Formula	Space group	Theory	Result
wolframite-type ScNbO4	P2/c	r2SCAN, harmonic	ratio of the lowest phonon gap's upper edge to its lower (1 if there is no gap) by r2SCAN 1; zero-point energy by r2SCAN 70.6 meV per atom; vibrational entropy at 298 K by r2SCAN 103.2 J/(mol K)
cubic Ca6 O8 Ta1	Fm-3m	r2SCAN	energy above hull 77 meV/atom; cohesive energy 6.03 eV/atom; states at Fermi level 0.31 per eV per atom; unenhanced Sommerfeld coefficient 10.9 mJ/(mol K²); density 4.28 g/cm³; formation energy with spin-orbit coupling -3.148 eV/atom